[r²SCAN+D3] BaZnF4 (Cmc2_1): volume of the conventional unit cell = 350.9 Å³, number of atoms in the cell = 24, volume per atom = 14.62 Å³
[BLYP] MgRh6Si4 (P-6m2): volume of the conventional unit cell = 165.1 Å³, number of formula units Z = 1
[MACE-MPA-0 (machine-learned potential)] Pt2VNiGe2 (P-4m2): volume of the conventional unit cell (6 atoms) = 87.87 Å³
[r²SCAN+rVV10] B2 IrAl (Pm-3m): volume of the conventional unit cell = 26.63 Å³, number of atoms in the cell = 2
[r2SCAN] Ti3VSn2N2 (P3m1): volume of the conventional unit cell (8 atoms) = 113.5 Å³
[PBEsol] Ba2Ni2As2N (P-1): volume of the conventional unit cell (7 atoms) = 142.0 Å³
[PBEsol] Sn2Ge5C (Pm): volume of the conventional unit cell (16 atoms) = 363.3 Å³, volume per atom = 22.71 Å³
[r2SCAN] MgHfPd2Cu2Al2 (P-4m2): volume of the conventional unit cell (Z = 1) = 120.9 Å³
[PET-OMAD-S (machine-learned potential)] ordered K0.75Na0.25H (Pm-3m): volume of the conventional unit cell (8 atoms) = 161.5 Å³
[PET-OMAD-S (machine-learned potential)] TiMoN2 (P-6m2): volume of the conventional unit cell (Z = 1) = 38.40 Å³, volume per atom = 9.599 Å³
[r2SCAN] NaRhTe2 (R-3m): volume of the conventional unit cell (hexagonal axes) = 303.8 Å³, number of atoms in the cell = 12
[TM] YSbO2F2 (P-4m2): volume of the conventional unit cell = 80.99 Å³, number of atoms in the cell = 6, volume per atom = 13.50 Å³
[optB86b-vdW] half-Heusler TmPtSb: volume of the conventional unit cell = 276.8 Å³, number of atoms in the cell = 12
[r²SCAN+rVV10] Cu3I4 (P-43m): volume of the conventional unit cell (Z = 1) = 203.6 Å³
[PET-MAD-S 1.6 (machine-learned potential)] HfTiAsB (P63mc): volume of the conventional unit cell (Z = 2) = 124.2 Å³
[r2SCAN] Cs2KInBr4 (P2/m): volume of the conventional unit cell (Z = 1) = 337.6 Å³